First-principles data

r2SCAN+rVV10 predicts that orthorhombic HfGeTe3 (No. 62) has a nearest neighbours (Ge–Te) of 2.75 Å and a nearest neighbours (Hf–Te) of 2.87 Å.
r2SCAN predicts that K2Li2ZrO4 (C2/m) has a nearest neighbours (Li–O) of 1.90 Å, a nearest neighbours (Zr–O) of 2.11 Å and a nearest neighbours (K–O) of 2.81 Å.
r2SCAN predicts that rhombohedral KBa3TaO6 (No. 167) has a nearest neighbours (Ta–O) of 2.02 Å, a nearest neighbours (K–O) of 2.63 Å and a nearest neighbours (Ba–O) of 2.76 Å.
r2SCAN predicts that hexagonal HfZrTi (No. 187) has a nearest neighbours (Zr–Ti) of 2.81 Å and a nearest neighbours (Hf–Hf) of 3.06 Å.